Computed values

Calculations on Fe(CO₃)(SO₄) [#2] with r2SCAN+U+rVV10 yield a nearest neighbours (C–O) of 1.24 Å, a nearest neighbours (S–O) of 1.47 Å and a nearest neighbours (Fe–O) of 1.96 Å.

With r²SCAN, we obtain for V₄W₂C₃As₃ [#15] a nearest neighbours (V–C) of 2.06 Å, a nearest neighbours (W–C) of 2.09 Å and a nearest neighbours (V–As) of 2.55 Å.

Calculations on Ag₄MnGe₂S₇ [#9] with r²SCAN yield a nearest neighbours (Ge–S) of 2.19 Å, a nearest neighbours (Mn–S) of 2.39 Å and a nearest neighbours (Ag–S) of 2.50 Å.

Calculations on WNiIr₂ [#47] with r²SCAN yield a nearest neighbours (Ir–Ir) of 2.60 Å, a nearest neighbours (Ni–Ir) of 2.64 Å and a nearest neighbours (W–Ir) of 2.70 Å.

With r²SCAN, we obtain for alpha-TiPt a nearest neighbours (Ti–Pt) of 2.74 Å.

Calculations on SbBO₃ [#9] with r2SCAN+rVV10 yield a nearest neighbours (B–O) of 1.37 Å and a nearest neighbours (Sb–O) of 1.99 Å.

Calculations on ordered RhSn₀.₅Ge₀.₅ [#59] with r²SCAN yield a nearest neighbours (Rh–Ge) of 2.44 Å and a nearest neighbours (Rh–Sn) of 2.75 Å.

Calculations on Ca₃DyAs₃ [#9] with r2SCAN+rVV10 yield a nearest neighbours (Dy–As) of 2.84 Å and a nearest neighbours (Ca–As) of 2.90 Å.

With r²SCAN, we obtain for Ba₃Pt₄Ga₄ [#63] a nearest neighbours (Pt–Ga) of 2.46 Å and a nearest neighbours (Ba–Pt) of 3.28 Å.

With r²SCAN, we obtain for LaY₄ [#65] a nearest neighbours (Y–Y) of 3.26 Å and a nearest neighbours (La–Y) of 3.44 Å.

Calculations on Ce4CBr4Cl [C2/m] with r2SCAN+U yield a nearest neighbours (Ce–C) of 2.54 Å, a nearest neighbours (Ce–Br) of 2.99 Å and a nearest neighbours (Ce–Cl) of 3.07 Å.

With r2SCAN+U, we obtain for LaBiMn2O6 [Pmc21] a nearest neighbours (Mn–O) of 1.92 Å, a nearest neighbours (Bi–O) of 2.35 Å and a nearest neighbours (La–O) of 2.41 Å.

Calculations on PbV₂Cl₆ [#162] with r2SCAN+U+rVV10 yield a nearest neighbours (V–Cl) of 2.49 Å and a nearest neighbours (Pb–Cl) of 2.89 Å.

With r²SCAN, we obtain for ZrNiRhGa [#119] a nearest neighbours (Ni–Ga) of 2.72 Å, a nearest neighbours (Zr–Ni) of 2.72 Å and a nearest neighbours (Zr–Rh) of 2.72 Å.

With r2SCAN+rVV10, we obtain for TaPd₂Se₃ [#11] a nearest neighbours (Pd–Se) of 2.46 Å and a nearest neighbours (Ta–Se) of 2.54 Å.

With r²SCAN, we obtain for GdPtCrO6 [P-31c] a nearest neighbours (Cr–O) of 1.88 Å, a nearest neighbours (Pt–O) of 1.98 Å and a nearest neighbours (Gd–O) of 2.33 Å.